At the r²SCAN level, triclinic La4MgTi3O12 (space group P-1, triclinic) shows a cell volume of 246.4 Å³ and a number of atoms in the cell of 20.
At the HSE06 level, monoclinic Rb2CaSn2Se4 (space group C2/m, monoclinic) shows a cell volume (18 atoms) of 587.1 Å³ and a volume per atom of 32.62 Å³.
At the PBEsol level, hexagonal NaCl (space group P6_3/mmc, hexagonal) shows a cell volume (Z = 2) of 107.5 Å³ and a volume per atom of 26.87 Å³.
According to PBEsol, orthorhombic In2Ga2SeTe3 (space group Pmm2, orthorhombic) has a cell volume of 206.8 Å³ and a number of formula units Z of 1.